{"compound": "Fe2NbZrAsP", "space_group": "Pmn2_1, No. 31", "method": "MS0", "remark": "doubtful: it includes the strain energy of another functional's geometry", "enthalpy of mixing ΔH_mix from the Pmn21 end members ZrNbFe2P2 and ZrNbFe2As2 [meV/atom]": 8.004}